| crystal | symmetry | method | result |
|---|---|---|---|
| zinc indium telluride | #160 | rVV10 | cell volume (hexagonal axes) 721.7 Å³; number of atoms in the cell 21 |
| indium titanate | #5 | optB86b-vdW | cell volume 211.5 Å³; number of formula units Z 2 |
| TiTa | P21/m | EAM (force field) | cell volume (4 atoms) 71.56 Å³ |
| FeB-type hafnium monoboride | #62 | r²SCAN | cell volume 103.3 Å³; number of formula units Z 4 |
| KCu2PS4 | Pmn21 | r²SCAN | cell volume (Z = 2) 373.6 Å³ |
| Ba2BiAt | #166 | r²SCAN+rVV10 | cell volume (hexagonal axes) 570.2 Å³; number of formula units Z 3 |
| chalcopyrite copper indium selenide | #122 | r²SCAN | cell volume 393.1 Å³; number of formula units Z 4 |
| TaCo2Sb2 | #164 | HSE06 | cell volume 104.0 Å³; number of formula units Z 1 |